First-principles data

murdochite-type Mg6MnO8, +1% [001] uniaxial strain, lateral dimensions fixed by DFT-HSE06 => theoretical electronic band gap 4.14 eV